Calculated properties

| crystal | space group | theory | remark | highest polar LO phonon frequency [cm⁻¹] |
|---|---|---|---|---|
| zirconium tungstate phosphate (Zr2WO4(PO4)2) | #60 | r²SCAN | - | 1217 |
| Ba4CeMn3O12 | R-3m | r2SCAN+U and HSE06 | - | 746 |
| Ca4Ti4GeSi3O20 | #1 | r²SCAN | - | 1011 |
| La3SbO7 | #63 | r²SCAN | - | 691 |
| NiV2F12 | #2 | r2SCAN+U+rVV10 and HSE06 | - | 824 |
| Na2PbP2O7 | #2 | r²SCAN | - | 1204 |
| β-silicon triboride | - | r²SCAN | - | 1080 |
| MnC10O2N8H8 | P-1 | r2SCAN+rVV10 and HSE06 | - | 3210 |
| Cd3TeS2 | Fdd2 | r2SCAN and r2SCAN+rVV10 | - | 294 |
| Ba5Si2N6 | #19 | r²SCAN | - | 820 |
| Ba3Nb2VO9 | #164 | r2SCAN+U and HSE06 | - | 755 |
| HoAuSn | #216 | r²SCAN | - | 138 |
| Li2(BH4)(NH2) | #148 | r²SCAN | - | 3490 |
| Ag2SiS3 | #9 | r²SCAN | - | 609 |
| WMo2S6 | #156 | r2SCAN and r2SCAN+rVV10 | - | 473 |
| CdAs | #61 | r²SCAN | - | 205 |
| Ba2LuInSe5 | #36 | r2SCAN and r2SCAN+rVV10 | - | 252 |
| SnF3 | #225 | r²SCAN | has imaginary modes | 583 |
| CaY4Si3O13 | #173 | r²SCAN | - | 1031 |
| Y2CrO6 | #121 | r²SCAN | - | 1049 |
| AuAlS2 | #166 | r²SCAN | - | 504 |
| fluoborite (Mg3(BO3)F3) | - | r²SCAN | - | 1342 |
| Mg2SeS | #122 | r²SCAN | - | 399 |
| Ag2ScInO4 | #164 | r²SCAN | - | 671 |